Crystal & Symmetry & Method & Result \\
\hline
Ni$_{2}$Au$_{2}$Se$_{5}$ & P2/m, monoclinic & r2SCAN+rVV10 & crystal density 7.72 g/cm^3; energy above the convex hull of competing phases 71 meV per atom; cohesive energy (E$_{coh}$) 3.62 eV per atom; electronic DOS g(E$_{F}$) 0.36 per eV per atom \\
NaGd(SO$_{4}$)$_{2}$·H$_{2}$O & P3$_{2}$21, trigonal & r²SCAN & crystal density 3.71 g/cm^3 \\